Simulation summary

| Compound | Space group | System | Functional | Remark | Result |
|---|---|---|---|---|---|
| tetragonal AuI | P4_2/ncm | - | r²SCAN + spin-orbit coupling | - | undoped a-axis Seebeck coefficient at 900 K 206 uV/K; intrinsic Seebeck coefficient along the c axis at 900 K -581 uV/K |
| CdBeSe2 | Pna21 | - | DFT (r2SCAN) | - | r²SCAN energy gap without spin-orbit interaction 2.38 eV |
| C15H18Cl2O | C2 | - | r²SCAN+rVV10 | - | formation energy from the elements -0.14 eV per atom |
| La3Ga5SnO14 | P321 | Ga on Sn's site | r²SCAN with HSE06 band edges | By its imaginary polar vibration the perfect crystal would distort at 0 K, and these numbers are for the undistorted form | 300 K emission peak width (FWHM) for capture of a CBM electron by the 0 charge state 0.67 eV |